Calculated properties

Compound & Space group & Method & Remark & Result & lab value \\
\hline
K2HgSn & Cmcm & r2SCAN meta-GGA & - & theoretical density 4.39 g/cm3; signed distance to the hull of all other phases (positive above) -11 meV atom⁻¹; cohesive energy 1.69 eV atom⁻¹ & - \\
Ba$_2$CuAu$_3$Ga$_4$ & P-4m2, no. 115 & r2SCAN meta-GGA & - & theoretical density 9.00 g/cm3 & - \\
Pd$_2$NiSn & P4/nmm, no. 129 & DFT (PBEsol) & - & theoretical density 11.07 g/cm3; average nearest-neighbor distance 2.660 angstrom; unit-cell edge length a 4.011 angstrom; lattice parameter c 7.275 angstrom; d$_{avg}$ (Pd site to first-shell neighbours) 2.804 angstrom & - \\
glassy hafnium silicon zirconium magnesium oxide (Hf$_{0.47}$Si$_{0.31}$Zr$_{0.13}$Mg$_{0.09}$O$_{1.91}$) & - & r2SCAN+rVV10 & a learned potential made the glass & mass per unit volume 6.33 g/cm3 & - \\
YTiO$_3$ & Pnma, no. 62 & r2SCAN+U & - & theoretical density 4.29 g/cm3; signed distance to the hull of all other phases (positive above) 62 meV atom⁻¹ & - \\
Ca$_2$B$_2$O$_5$ & P2$_1$/c, no. 14 & r2SCAN meta-GGA & - & theoretical density 2.79 g/cm3; signed distance to the hull of all other phases (positive above) -2 meV atom⁻¹; cohesive energy 6.48 eV atom⁻¹ & density = 2.85 g/cm³ \\
Cu$_2$CTe$_3$ & P2$_1$/m, no. 11 & r2SCAN+rVV10 & - & theoretical density 6.44 g/cm3; signed distance to the hull of all other phases (positive above) 33 meV atom⁻¹; cohesive energy 3.93 eV atom⁻¹; DOS(E$_F$) 0.25 per eV per atom & - \\
Zr$_2$C & R-3m, no. 166 & r2SCAN meta-GGA & - & theoretical density 6.20 g/cm3; signed distance to the hull of all other phases (positive above) 25 meV atom⁻¹; cohesive energy 7.04 eV atom⁻¹; DOS(E$_F$) 0.52 per eV per atom & - \\
La$_2$PdPt$_3$As$_4$ & P-4m2, no. 115 & r2SCAN meta-GGA & - & theoretical density 10.7 g/cm3 & - \\
SrY(BO$_3$)$_2$ & C2/c, no. 15 & r2SCAN meta-GGA & - & theoretical density 3.86 g/cm3 & - \\
Cu2ZnGeSe2S2 & Pmn21 & r2SCAN meta-GGA & - & theoretical density 5.03 g/cm3; signed distance to the hull of all other phases (positive above) 7 meV atom⁻¹; cohesive energy 3.50 eV atom⁻¹ & - \\
VAuGa & P-62m, no. 189 & r2SCAN meta-GGA & not the ground state & theoretical density 10.84 g/cm3; average nearest-neighbor distance 2.653 angstrom; unit-cell edge length a 7.379 angstrom; lattice parameter c 3.096 angstrom; average distance from the Au site to its 11 nearest neighbors 2.792 angstrom & - \\